[r2SCAN with HSE06 band edges] MgMoN₂ in P6₃/mmc, #194, Co atom occupying a Mg lattice site: zero-phonon line for hole capture in charge state -1 = 0.65 eV, reorganization energy for hole capture by the q = -1 defect = 0.10 eV, luminescence band maximum for radiative capture of a hole by the defect with charge -1 = 0.55 eV, full width at half maximum of the emission band at room temperature for hole capture at charge -1 = 0.17 eV